Computed values

According to r2SCAN+rVV10, InAlTe3 (Cc) has an energy above hull (E_hull) of 0.0 meV per atom, a cohesive energy of the solid of 3.25 eV atom⁻¹, a ρ_calc of 5.13 g/cm³ and a spin-orbit-corrected formation energy per atom of -0.467 eV atom⁻¹.
At the r2SCAN+rVV10 level, C15H12BrFN2O4 (P1) shows an energy above hull (E_hull) of 450 meV per atom, a cohesive energy of the solid of 4.90 eV atom⁻¹ and a ρ_calc of 1.80 g/cm³.
At the r2SCAN level, Ra2CdReO6 (Fm-3m) shows an energy above hull (E_hull) of 0.0 meV per atom, a cohesive energy of the solid of 5.13 eV atom⁻¹, a ρ_calc of 9.37 g/cm³ and a spin-orbit-corrected formation energy per atom of -2.269 eV atom⁻¹.
According to r2SCAN+rVV10, C21H16N2O (Cc) has an energy above hull (E_hull) of 152 meV per atom, a cohesive energy of the solid of 5.36 eV atom⁻¹ and a ρ_calc of 1.44 g/cm³.
According to r2SCAN+U+rVV10, ScMnCsCl6 (P312) has an energy above hull (E_hull) of 32 meV per atom and a ρ_calc of 2.60 g/cm³.
At the r2SCAN+rVV10 level, SnBeRbBr5 (C2/c) shows an energy above hull (E_hull) of 68 meV per atom, a cohesive energy of the solid of 3.15 eV atom⁻¹, a ρ_calc of 3.83 g/cm³ and a spin-orbit-corrected formation energy per atom of -1.199 eV atom⁻¹.
At the r2SCAN+rVV10 level, C9H11CdClN6O (P-1) shows an energy above hull (E_hull) of 215 meV per atom, a cohesive energy of the solid of 4.62 eV atom⁻¹ and a ρ_calc of 1.95 g/cm³.
At the r2SCAN+rVV10 level, C9H20N2O4 (P21) shows an energy above hull (E_hull) of 71 meV per atom, a cohesive energy of the solid of 4.35 eV atom⁻¹ and a ρ_calc of 1.33 g/cm³.
According to r2SCAN+rVV10, HgInAlTe2Se2 (P1) has an energy above hull (E_hull) of 48 meV per atom, a cohesive energy of the solid of 3.06 eV atom⁻¹, a ρ_calc of 5.94 g/cm³ and a spin-orbit-corrected formation energy per atom of -0.550 eV atom⁻¹.
According to r2SCAN, Sr3BiO3Cl3 (Pnma) has an energy above hull (E_hull) of 0.0 meV per atom, a cohesive energy of the solid of 4.64 eV atom⁻¹, a ρ_calc of 4.64 g/cm³ and a spin-orbit-corrected formation energy per atom of -2.592 eV atom⁻¹.
At the r2SCAN+U level, CrIn2F8 (C2/m) shows an energy above hull (E_hull) of 61 meV per atom and a ρ_calc of 4.90 g/cm³.
According to r2SCAN+rVV10, cubic Na3SbSe4 has an energy above hull (E_hull) of 0.0 meV per atom, a cohesive energy of the solid of 3.00 eV atom⁻¹, a ρ_calc of 4.11 g/cm³ and a spin-orbit-corrected formation energy per atom of -0.874 eV atom⁻¹.